Calculated properties

ZnRhLa4 (F-43m) by r2SCAN => abs. cross section per particle volume (small sphere in water, 400–700 nm) 19 μm²/μm³, abs. cross section per particle volume (small sphere in water, 700–1350 nm) 3.6 μm²/μm³
AgLaO2 (P63/mmc) by r2SCAN => magnetic moment per atom 0.00 μ_B/atom
CN2OS2 (P212121), pressure: 2 GPa by HSE06+D3(BJ) (remark: without LO-TO splitting) => highest phonon wavenumber at q = 0 (without LO–TO splitting) 2288 cm-1
Si3Ge2Sn (I-4m2) by r2SCAN => cell parameter a 4.019 Å, unit cell dimension c 17.14 Å, mass density 4.176 g/cm3, mean nearest-neighbour (NN) spacing 2.437 Å, shortest Sn–X distance (X in the first shell) 2.588 Å, maximum first-shell bond length around tin 2.588 Å
NaMgIn2Br5 (Cmc21) by r²SCAN+rVV10 => In 5s electron count per atom (filled states) 1.9, In 5s-band center vs. VBM (occupied states) -2.61 eV, In 5p electron count per atom (filled states) 0.9, Br 4p electron count per atom (filled states) 5.6, Br 4p-band center vs. VBM (occupied states) -2.71 eV
InAg2As (Pmm2) by r²SCAN+rVV10 => enthalpy of formation -0.07 eV per atom
In2CuAgS4 (I-4) by r2SCAN => hole eff. mass (ab plane) 1.2 m_0, c-axis hole effective mass 0.86 m_0
Au2RhY (I4/mmm) by r2SCAN => main component V_zz of the EFG tensor at Y -1.60 ×10²¹ V/m², asymmetry parameter of the electric field gradient at Y 0.00, main component V_zz of the EFG tensor at Rh -14.2 ×10²¹ V/m², asymmetry parameter of the electric field gradient at Rh 0.00
Pt2Pd2SeS3 (001) surface (P-4m2), top layer Pd, then S by r2SCAN => electron work function 3.87 eV
V3HfN4 (I4/mmm) by r²SCAN+D3(BJ) => electronic density of states near the Fermi level (within about 0.2 eV) 0.814 states/eV per atom
Pd2MgCa2 (Immm), (001) in-plane biaxial strain of +2.4%, no out-of-plane cell relaxation by PET-OMAD-S (machine-learned potential) => lowest zone-centre optic mode frequency (negative when imaginary) 89.47 cm-1
Ru6Th2C5 (P4/mbm) by r2SCAN => Drude plasma energy ħΩ_p 2.86 eV, RMS Fermi velocity 2.83 ×10⁵ m/s, resistivity–mean free path product (ρλ) 18.8 ×10⁻¹⁶ Ω m², minimum plasma energy ħω_p 2.47 eV, maximum plasma frequency 3.53 eV, resistivity–mean free path product along the best axis 13.2 ×10⁻¹⁶ Ω m²
K6SnI8 (Fm-3m) by r²SCAN+rVV10 => E_hull 9 meV atom⁻¹, cohesive energy per atom 2.83 eV per atom, mass density 3.37 g/cm3, E_form (SOC) -1.437 eV per atom
Ba2Ag4AuGa3 (P-4m2) by r2SCAN => ε_2 at 3 eV excluding the intraband (Drude) term 4.8, ε_2 at 5 eV excluding the intraband (Drude) term 5.0
molybdenum(IV) telluride (C2/m) by r²SCAN+rVV10 (remark: metallic, and in good metals electrons carry most of the heat) => Pugh's ratio B/G 2.03, longitudinal sound velocity 2.92 km s⁻¹, transverse sound velocity 1.60 km s⁻¹, average elastic wave velocity v_m 1.78 km s⁻¹, θ_Debye 178 K, minimum lattice thermal conductivity κ_min 0.39 W m⁻¹ K⁻¹
C20H10La2O18 (P-1) by r²SCAN+rVV10 => electron effective mass m* 11.00 m_0
ZnMg3STe3 (R3m) by HSE06 (remark: without LO-TO splitting) => highest phonon wavenumber at q = 0 (without LO–TO splitting) 297 cm-1
Cu3NbPo4 (P-43m) by HSE06 => theoretical VBM–CBM gap 1.22 eV
Al3NiCo4 (P4mm), under +2.25% shear between [001] and [100] by PBEsol+DMFT => long-time d-shell moment in the paramagnet (maximum over sites) 1.155 μB, largest instantaneous d-shell magnetic moment 1.710 μB, ratio of the quasiparticle effective mass to the band mass 2.968
Li2Co(SO4)2 (P21/c) by r²SCAN+U => bulk elastic modulus 55 GPa
SrHgNpBr6 (P312) by r²SCAN+rVV10 => mean atomic volume 39.4 Å^3/atom
Zr4Hf3P8 (C2/m) by r2SCAN => g(E_F) 0.36 per eV per atom
Cu2LaGe2 (I4/mmm) by rMS-RPBEl => electronic density of states near the Fermi level (within about 0.2 eV) 0.280 states/eV per atom
Al4Y2Sr6O15 (C2) by r2SCAN => m* of holes at 35° from the normal to (001) 6.0 m_0, hole effective mass along b 7.9 m_0, hole effective mass at 35° from the a axis 18 m_0
Zn2RhCa3 (Pnma) by r2SCAN => Rh 4d electron count per atom (filled states) 9.0, barycentre of the filled part of the Rh 4d band referenced to the Fermi energy -2.16 eV, Zn 3d electron count per atom (filled states) 10, barycentre of the filled part of the Zn 3d band referenced to the Fermi energy -7.34 eV
m-hafnium(IV) oxide, Sn–Sc defect pair (SnHf–ScHf) by r2SCAN => transition level ε(-/3-) measured from the VBM 3.96 eV
Ir6CrNb (P4/mmm) by PBEsol => reflectance (589 nm) 65.31 %, refractive index at a wavelength of 589 nm 4.593, optical constant k at λ = 589 nm 4.656, refractive index at a wavelength of 193 nm 1.035, optical constant k at λ = 193 nm 2.279
SnNa2H2F8 (C2/m) by r2SCAN => main component V_zz of the EFG tensor at H 3.12 ×10²¹ V/m², asymmetry parameter of the electric field gradient at H 0.00, size of the H NMR quadrupolar coupling C_Q 0.216 MHz, highest NQR transition frequency for H 0.162 MHz
Bi2SbSe3 (0001) surface (P-3m1), top layer Se, then Bi, Se, Bi, Se and Sb by r²SCAN+rVV10 => surface energy 0.15 J/m²
melt-quenched amorphous Si0.81Al0.12Y0.07O0.487N0.945 by r²SCAN+rVV10 (remark: a learned potential made the glass) => average Z*(Al) 2.77 e, average Z*(N) -2.36 e, average Z*(O) -2.02 e, average Z*(Si) 3.23 e, average Z*(Y) 3.69 e
Rh3CeBa4O12 (C2/m) by r2SCAN => magnetic polarization J 0.039 T, P(E_F) -65 %
NbLuGe4 (Amm2), with the lattice vectors of LuHfGe4 by r2SCAN => mean nearest-neighbour (NN) spacing 2.689 Å, mean Nb-site bond distance (CN = 10) 2.862 Å